DFT results

With sX-LDA, we obtain for spinel cadmium indate (Fd-3m) a calculated energy band gap of 2.34 eV. With r2SCAN+rVV10, we obtain for Y2MnFeCl2 (P3m1) a visible transmittance T_vis at a film thickness of 10 nm of 44 %, a width of the photon-energy range with hyperbolic dispersion of 0.05 eV and a mean interband ε″ (800–2500 nm) of 8.6. With HSE06 hybrid DFT, we obtain for OsOCl2 (Immm) a high-frequency relative permittivity of 13.1, an optical refractive index of 3.61, a refractive index anisotropy (Δn) of 3.498, a reflectivity below the band gap of 0.321 and an electronic part of the polarisability (α_el) of 13.9 Å³ per formula unit. With r2SCAN+U and HSE06, we obtain for NiRuF6 (R-3) a static dielectric constant κ of 5.2. With r2SCAN+U, we obtain for CaCu3Cr2Sb2O12 (Pn-3) an unsigned on-site spin magnetic moment (Cu, w/ SOC) of 0.68 Bohr magnetons, an unsigned on-site spin magnetic moment (Cr, w/ SOC) of 2.41 Bohr magnetons and a net spin moment with SOC of 3.00 μB per formula unit. With r2SCAN+rVV10, we obtain for amorphous Ge35Sb35Se30 (remark: a learned potential made the glass) a density of 5.393 g/cm^3, a Young's modulus of 36.191 GPa, a mean coordination number ⟨r⟩ of 3.167, an average bond length of 2.621 angstrom and a ΔE_f of -0.004 eV/atom. Calculations on TiHfMoSi6 (P2) with GGA-PBEsol yield a compression modulus of 170 GPa. Calculations on Eu2(CN2)Br2 (C2/m) with r2SCAN meta-GGA yield an electric field gradient V_zz at N of 1.40 ×10²¹ V/m², a nitrogen electric field gradient (EFG) asymmetry parameter of 0.19, a magnitude of the N quadrupole coupling constant of 0.691 MHz, a maximum nitrogen nuclear quadrupole resonance (NQR) frequency of 0.551 MHz, an electric field gradient V_zz at Br of 2.06 ×10²¹ V/m² and a bromine electric field gradient (EFG) asymmetry parameter of 0.70.